With DFT-LDA, we obtain for Nb substituting for Cr in Cr3Si in Pm-3n (1 in 24) (remark: doubtful: it includes the strain energy of another functional's geometry) a substitution energy of 0.75 eV.

Calculations on P on the S site in BiGaO₂S in P4mm (substitution level 1/6) with GGA-PBEsol yield a substitution energy of 2.49 eV.

Calculations on Y on the La site (9-fold site) in La₂Pt₂Ge₃ in P2₁/m (substitution level 1/8) with r²SCAN yield a substitution energy of 0.48 eV.

With r²SCAN, we obtain for Ru on the Mg site (4-fold site) in Mg₃BN₃ in P6₃/mmc (substitution level 1/18) (remark: doubtful: the run may have ended in a false, metastable or unconverged electronic or spin state) a substitution energy of 5.43 eV.